MgNiRhSb (space group F-43m); DFT-r2SCAN; permittivity at 633 nm (ε1): 5.3; permittivity at 633 nm (ε2): 11
Sn<sub>4</sub>Ga<sub>3</sub>AuBa<sub>2</sub> (space group P-4m2, tetragonal); DFT-r2SCAN; permittivity at 633 nm (ε1): -2.9; permittivity at 633 nm (ε2): 26
Ti6CrIr5 (space group Cmmm); DFT-r2SCAN; permittivity at 633 nm (ε1): 9.8; permittivity at 633 nm (ε2): 36
Ca3Cu3Ge (space group C2/m); DFT-r2SCAN; permittivity at 633 nm (ε1): -5.2; permittivity at 633 nm (ε2): 13
Y2NiSi3 (space group Fmmm); DFT-r2SCAN; permittivity at 633 nm (ε1): 4.0; permittivity at 633 nm (ε2): 19
OsSmSi<sub>3</sub> (space group I4mm, tetragonal); DFT-r2SCAN; permittivity at 633 nm (ε1): 3.7; permittivity at 633 nm (ε2): 25
SrCu2Zn2 (space group C2/c); DFT-r2SCAN; permittivity at 633 nm (ε1): -14; permittivity at 633 nm (ε2): 12
Ni<sub>2</sub>LaSb<sub>2</sub> (space group P4/nmm, tetragonal); DFT-r2SCAN; permittivity at 633 nm (ε1): 1.2; permittivity at 633 nm (ε2): 17
Al<sub>3</sub>Au<sub>2</sub>NiHf<sub>3</sub> (space group P-62m, hexagonal); DFT-r2SCAN; permittivity at 633 nm (ε1): 3.4; permittivity at 633 nm (ε2): 21
GaAu<sub>6</sub>Y<sub>2</sub> (space group P-3m1, trigonal); DFT-r2SCAN; permittivity at 633 nm (ε1): -16; permittivity at 633 nm (ε2): 19
PdIr<sub>3</sub>Zr<sub>4</sub> (space group Pm, monoclinic); DFT-r2SCAN; permittivity at 633 nm (ε1): 7.4; permittivity at 633 nm (ε2): 19
ZnY<sub>6</sub>Se<sub>5</sub> (space group C2/m, monoclinic); DFT-r2SCAN; permittivity at 633 nm (ε1): -0.27; permittivity at 633 nm (ε2): 8.0
BaAu2Zn (space group R-3m); DFT-r2SCAN; permittivity at 633 nm (ε1): -8.2; permittivity at 633 nm (ε2): 12
Rh<sub>3</sub>W (space group Pmmn, orthorhombic); DFT-r2SCAN; permittivity at 633 nm (ε1): 14; permittivity at 633 nm (ε2): 41
AuCuHf<sub>2</sub> (space group P4mm, tetragonal); DFT-r2SCAN; permittivity at 633 nm (ε1): 8.7; permittivity at 633 nm (ε2): 21
PdTa<sub>2</sub>Se<sub>4</sub>S<sub>2</sub> (space group C2/m, monoclinic); r2SCAN+rVV10; permittivity at 633 nm (ε1): 11; permittivity at 633 nm (ε2): 8.0